DFT results

| Crystal | Space group | System | Functional | Result |
|---|---|---|---|---|
| trirutile-type magnesium bismuthate | - | - | r2SCAN | shear modulus 70 GPa; Young's modulus 181 GPa |
| AgCu2AsS4 | I-42m | - | derived from AFQMC on cohesion (with the RPA's size correction) | correlation contribution to the cohesive energy 1.98 eV per atom |
| silicon carbide | Aem2, #39 | - | a calculation of effective masses (r²SCAN on HSE06's structure, without spin-orbit coupling) | holes' distance to the next band at their edge 0.03 eV |
| C14H8Cl2CuO4 | P2_1/c, #14 | - | r²SCAN+rVV10 | nearest neighbours (H–C) 1.08 Å; nearest neighbours (C–O) 1.25 Å; nearest neighbours (C–C) 1.37 Å; nearest neighbours (C–Cl) 1.74 Å; nearest neighbours (Cu–O) 1.91 Å |
| La3Y2Mg | P4/mmm, #123 | - | r2SCAN | width of hyperbolic range 0.00 eV; mean interband ε2 from 800 to 2500 nm 40 |
| Cs2ThCl4F2 | C2/m, #12 | - | r²SCAN+rVV10 | energy above hull 63 meV/atom; cohesive energy 4.65 eV/atom; density 4.21 g/cm³; formation energy with spin-orbit coupling -2.992 eV/atom |
| FeSO4·5H2O | P-1 | (01-1) surface | r²SCAN+rVV10 | surface ionization energy 3.43 eV |
| Y4IrZn3 | P4/mmm, #123 | - | r2SCAN | width of hyperbolic range 0.00 eV; mean interband ε2 from 800 to 2500 nm 20 |
| C16H14MnN8 | P21/c | - | r²SCAN+rVV10 | shear modulus 3.2 GPa; Young's modulus 8.8 GPa; Poisson ratio 0.36; density 1.49 g/cm³; hydrostatic bulk modulus 9.6 GPa; universal anisotropy index 4.1 |
| KIr2As2 | I4/mmm, #139 | - | r2SCAN | reflectance (450 nm) 42 %; reflectance (550 nm) 40 %; reflectance (633 nm) 36 %; reflectance (650 nm) 35 % |
| AgCuGaBS4 | I-4, #82 | - | r²SCAN+rVV10 | shear modulus 36 GPa; Young's modulus 96 GPa |
| Cd4Al2AsPN8 | Pm, #6 | - | PBEsol | mean electron mass 0.22 m_e |